Calculated properties

1. Na2NiO3 [C2/m], temperature: 300: Boltzmann equation in PET-MAD, on a structure that the potential relaxed and DFT didn't coherence fraction κC/κL at 300 K (MLIP, BTE) 5 %, fraction of the scattering of heat-carrying phonons arising from four-phonon (4ph) processes at 300 K in a Boltzmann transport calculation with a machine learning interatomic potential (MLIP) 17 %, thermal-conductivity-weighted median phonon mean free path at 300 K from the BTE with a machine-learning interatomic potential 20.5 nm
2. orthorhombic Ca2BeAs2 [Ibam], temperature: 300, grain: 50: Boltzmann equation in PET-MAD, on a structure that the potential relaxed and DFT didn't coherence fraction κC/κL at 300 K (MLIP, BTE) 4 %, fraction of the scattering of heat-carrying phonons arising from four-phonon (4ph) processes at 300 K in a Boltzmann transport calculation with a machine learning interatomic potential (MLIP) 10 %, thermal-conductivity-weighted median phonon mean free path at 300 K from the BTE with a machine-learning interatomic potential 18.9 nm, average lattice thermal conductivity at 300 K for a grain size of 50 nm (BTE, machine-learning potential) 2.68 W/(m·K)